First-principles data

crystal, symmetry, case, method, remark, result
beta-Si3N4, P63/m, Si–Si defect pair (Si(N)–Si(N)), HSE06 hybrid DFT, Si_N–Si_N(-4) may not be converged; some electrons of Si_N–Si_N(-4) may be the host's own, metastable (3−/4−) transition level above the valence band 5.03 eV; metastable (3−/4−) transition level below the conduction band 0.74 eV
4H-SiC, P63mc, N–N defect pair (N(i)–N(i)), HSE06 hybrid DFT, -, metastable (+/0) donor level above the valence band 1.23 eV; metastable (+/0) donor level below the conduction band 1.91 eV; metastable (−/2−) double acceptor level above the valence band 2.18 eV; metastable (−/2−) double acceptor level below the conduction band 0.96 eV
zinc-blende ZnSe, F-43m, Cl on Se's site next to a vacancy of Zn, HSE06 hybrid DFT, the host may rearrange around Cl_Se–v_Zn(+1), metastable (+/0) donor level above the valence band 0.34 eV; metastable (+/0) donor level below the conduction band 2.07 eV
cubic Y2O3, Ia-3, H–N defect pair (H(i)–N(O)), HSE06 hybrid DFT, -, metastable (3+/2+) triple donor level above the valence band 1.28 eV; metastable (3+/2+) triple donor level below the conduction band 4.37 eV; metastable (2+/+) double donor level above the valence band 1.38 eV; metastable (2+/+) double donor level below the conduction band 4.28 eV; metastable (+/0) donor level above the valence band 1.08 eV; metastable (+/0) donor level below the conduction band 4.58 eV
alpha-Al2O3, R-3c, La on Al's site next to a vacancy of Al, r2SCAN meta-GGA, La_Al–v_Al(+2) can rearrange into a lower defect; the host may rearrange around La_Al–v_Al(+2); La_Al–v_Al can rearrange into a lower defect, metastable (2+/+) double donor level above the valence band 0.32 eV
hexagonal La2O3, P-3m1, vacancy–F defect pair (Vac(La)–F(O)), r2SCAN meta-GGA, F_O–v_La can rearrange into a lower defect, metastable (−/2−) double acceptor level above the valence band 0.23 eV
GaP, -, vacancy–N defect pair (Vac(P)–N(P)), HSE06 hybrid DFT, N_P–v_P can rearrange into a lower defect, metastable (3+/2+) triple donor level above the valence band 0.31 eV; metastable (3+/2+) triple donor level below the conduction band 1.93 eV; metastable (2+/+) double donor level above the valence band 0.09 eV; metastable (2+/+) double donor level below the conduction band 2.15 eV; metastable (+/0) donor level above the valence band 1.18 eV; metastable (+/0) donor level below the conduction band 1.05 eV
InP, -, vacancy–O defect pair (Vac(In)–O(P)), r2SCAN meta-GGA, O_P–v_In(+2) can rearrange into a lower defect; O_P–v_In can rearrange into a lower defect; the host may rearrange around O_P–v_In(+2), metastable (2+/+) double donor level above the valence band -0.30 eV
InGaZnO4, P2/m, "Li on Zn's site next to a vacancy of Ga, an ordered alloy", r2SCAN meta-GGA, Li_Zn–v_Ga(-3) can rearrange into a lower defect; Li_Zn–v_Ga can rearrange into a lower defect, metastable (2−/3−) triple acceptor level above the valence band 0.97 eV
β-Ga2O3, -, Zn–C defect pair (Zn(Ga)–C(O)), r2SCAN meta-GGA, -, metastable (4+/3+) transition level above the valence band 0.37 eV; metastable (3+/2+) triple donor level above the valence band 2.40 eV; metastable (2+/+) double donor level above the valence band 1.98 eV; metastable (+/0) donor level above the valence band 1.43 eV
ZrSiO4, I41/amd, P substitutional on Si (P(Si)), r2SCAN meta-GGA, some electrons of P_Si(-3) may be the host's own, metastable (2−/3−) triple acceptor level above the valence band 4.68 eV
monoclinic ZrO2, -, O–Cl defect pair (O(i)–Cl(O)), HSE06 hybrid DFT, Cl_O–O_i(0) has rearranged away from the named sites, metastable (+/0) donor level above the valence band 2.48 eV; metastable (+/0) donor level below the conduction band 2.73 eV; metastable (0/−) acceptor level above the valence band 1.76 eV; metastable (0/−) acceptor level below the conduction band 3.45 eV
C, Fd-3m, P on C's site next to Si on C's site, HSE06 hybrid DFT, the host may rearrange around P_C–Si_C(-3), metastable (2−/3−) triple acceptor level above the valence band 4.84 eV; metastable (2−/3−) triple acceptor level below the conduction band 0.47 eV
bixbyite In2O3, Ia-3, Mo on In's site next to a vacancy of In, HSE06 hybrid DFT, -, metastable (2+/+) double donor level above the valence band 1.17 eV; metastable (2+/+) double donor level below the conduction band 1.43 eV; metastable (+/0) donor level above the valence band 1.03 eV; metastable (+/0) donor level below the conduction band 1.57 eV
α-quartz SiO2, -, N–Ga defect pair (N(O)–Ga(Si)), HSE06 hybrid DFT, -, metastable (2+/+) double donor level above the valence band 0.85 eV; metastable (2+/+) double donor level below the conduction band 6.93 eV
anatase TiO2, I41/amd, vacancy–Mg defect pair (Vac(O)–Mg(Ti)), r2SCAN meta-GGA, -, metastable (+/0) donor level above the valence band 0.15 eV